| Compound | Space group | System | Method | Remark | Result |
|---|---|---|---|---|---|
| orthorhombic PdCuAg | No. 63 | - | r2SCAN meta-GGA | - | mean interband ε2 from 800 to 2500 nm 22 |
| rhombohedral LiVO₃ | No. 161 | - | r2SCANh | - | volume 9.3 Å³ per atom |
| (101̄0)-oriented trigonal HfZr₂Co₃ surface | No. 164 | film thickness 3.8 Å | DFT (PBEsol) | doubtful | magnetic moment 0.00 μB per atom |
| NaSi2P3 | C2 | - | r2SCAN meta-GGA | - | formation energy -0.37 eV per atom |
| zirconia covered by crystalline MoNbN₂ | - | - | r2SCAN with HSE06 band edges | a learned potential made the glass; doubtful | hole barrier 4.315 eV |
| tetragonal KFe₂S₂ | No. 139 | - | r2SCAN+rVV10 | - | formation energy -0.64 eV per atom |
| orthorhombic TiVCo | No. 38 | - | r2SCAN meta-GGA | - | states at the Fermi level per eV per atom of its element (Ti 3d) 0.76; states at the Fermi level per eV per atom of its element (V 3d) 0.72; states at the Fermi level per eV per atom of its element (Co 3d) 0.64 |
| BaAg4In6 | P-6m2 | - | r2SCAN meta-GGA | - | unscreened plasma energy of free electrons 4.50 eV; least unscreened plasma energy over polarisations 4.15 eV; lowest plasmon 10.17 eV; plasmonic quality −ε1/ε2 at 633 nm 0.74; sunlight absorbed by an opaque piece 25 %; daylight through a 10 nm film 19 % |